When a P4132 Ta3Al2C (110)/F-43m BeS (110) junction is calculated with r2SCAN+rVV10 (remark: this method failed a lab check: work of separation), the interface separation energy is 1.21 J/m^2.
We ran r2SCAN+U+rVV10 on Ga2VCl8 (space group C2/c) and found that its Curie–Weiss θ is -7.0 K.
We ran DFT (r2SCAN) on cubic K4Al3Si3O12Cl (space group P-43n, no. 218) and found that its maximum longitudinal piezoelectric stress coefficient is 0.01 C/m², its max. longitudinal piezo coefficient d is 0.1 pC/N, its largest shear piezoelectric strain coefficient is 0.2 pC/N, its abs(d_h) is 0.0 pC/N, its maximum longitudinal g coefficient is 3.3 mV m/N and its maximum thickness-mode electromechanical coupling coefficient k_t² is 0.0 %.
When CaLa2Au2 (space group P4/mbm) is calculated with DFT (r2SCAN), the worst-axis ρ_0λ is 17.7 ×10⁻¹⁶ Ω m².
When monoclinic lanthanum ruthenium germanide (La4RuGe) (space group C2/c, no. 15) is calculated with DFT (r2SCAN), the C44 is 24.1 GPa, the C55 is 22.4 GPa, the C66 is 14.2 GPa, the C15 is 15.2 GPa, the C25 is 3.2 GPa and the C35 is 1.5 GPa.
When C7H5ClO2 (space group P21) is calculated with rVV10 (remark: doubtful: the cell isn't fully relaxed), the ΔE_f is -0.32 eV per atom.
We ran DFT (r2SCAN) on Ba9Ga4 (space group I4/m) and found that its V/N is 41.5 Å³/atom.
When monoclinic Y4AsPTe2 (space group P2/m, no. 10) is calculated with r2SCAN+rVV10, the plasma energy is 3.82 eV, the √⟨v_F²⟩ is 6.17 ×10⁵ m/s, the product of resistivity and mean free path is 21.7 ×10⁻¹⁶ Ω m², the smallest intraband plasma frequency is 2.79 eV, the ω_p,max is 4.25 eV and the ρλ along the most favorable axis is 17.6 ×10⁻¹⁶ Ω m².
We ran DFT (r2SCAN) on tetragonal intermetallic TiPt5Zn2 (space group I4/mmm, no. 139) and found that its λ_dip (reflectance) is 450 nm and its reflectivity at the bottom of the spectral dip is 60 %.
When orthorhombic scandium indium nitride (Sc3In2N5) (space group Immm, no. 71) (+3% equibiaxial strain in (100)) is calculated with r2SCAN+SOC, the V/N is 12.4 Å³/atom.
We ran N12 on monoclinic NaLuSeS (space group P2/m, no. 10) and found that its calculated band gap E_g is 2.12 eV.
When monoclinic PdSiS3 (space group C2/m, no. 12) is calculated with rev-vdW-DF2, the calculated band gap E_g is 1.10 eV.